Calculated properties

tetragonal CdZnTe2(112) [zincblende (110)] with a zinc-blende ZnTe(110) overlayer / HSE06 (remark: not checked against measurements) / E_v(film) - E_v(substrate): -0.01 eV / E_c(film) - E_c(substrate): 0.49 eV
MoNb4Ta2 (P-1) / r2SCAN / G-modulus: 38.7 GPa / E: 109 GPa / Poisson's ratio: 0.41 / density: 11.2 g/cc / inverse volume compressibility: 193 GPa / A^U: 1.1
AgK2Sb3O9 (Pn-3), Sb-site vacancy (V_Sb), in the growth that favours it most / r2SCAN with HSE06 band edges / E_form (E_F at midgap): 7.48 eV
Ga2Se2Te (I41md) / r2SCAN / lowest q = 0 optical phonon frequency ν_opt (minus sign if imaginary): 45.03 cm⁻¹ / orientation-averaged phonon thermal conductivity at 300 K: 3.047 W/(m·K) / κ_L (⊥ c, 300 K): 3.109 W/(m·K) / phonon thermal conductivity along the c-axis at 300 K: 2.923 W/(m·K) / directionally averaged lattice thermal conductivity at 300 K without isotope scattering: 3.092 W/(m·K)